| Formula | Symmetry | Case | Functional | Result | measured |
|---|---|---|---|---|---|
| SnNiThH2 | P6_3/mmc | - | HSE06 hybrid DFT | theoretical fundamental gap including spin–orbit effects 0.00 eV | - |
| CdZnSe (Cd fraction 0.371) | F-43m | random alloy | HSE06 hybrid DFT | theoretical fundamental gap including spin–orbit effects 1.91 eV; theoretical bowing constant of the band gap 0.42 eV | - |
| Ba3SrPt8 | R3m | - | r2SCAN meta-GGA | theoretical fundamental gap including spin–orbit effects 0.00 eV | - |
| Sc4Rh2PtZn | R-3m | - | r2SCAN meta-GGA | theoretical fundamental gap including spin–orbit effects 0.00 eV | - |
| InGaSe (In fraction 0.75) | P6_3/mmc | random alloy | HSE06 hybrid DFT | theoretical fundamental gap including spin–orbit effects 1.31 eV; theoretical bowing constant of the band gap 0.23 eV | - |
| AgTlTe2 | P4/nmm | - | HSE06 hybrid DFT | theoretical fundamental gap including spin–orbit effects 0.00 eV | AgTlTe2 (phase not stated): band gap = 0.6 eV |
| BiAu2Sb | R-3m | - | HSE06 hybrid DFT | theoretical fundamental gap including spin–orbit effects 0.00 eV | - |
| In2Te | P-3m1 | - | HSE06 hybrid DFT | theoretical fundamental gap including spin–orbit effects 0.00 eV | - |
| RhCo2W | Cmcm | - | r2SCAN meta-GGA | theoretical fundamental gap including spin–orbit effects 0.00 eV | - |
| strontium zirconate | Pnma | - | HSE06 hybrid DFT | theoretical spin-orbit-corrected bandgap Eg 5.30 eV | - |
| Sn2PtIrMg4 | P-6m2 | - | r2SCAN meta-GGA | theoretical fundamental gap including spin–orbit effects 0.00 eV | - |
| Pt2SbSe3 | P-3m1 | - | HSE06 hybrid DFT | theoretical fundamental gap including spin–orbit effects 0.00 eV | - |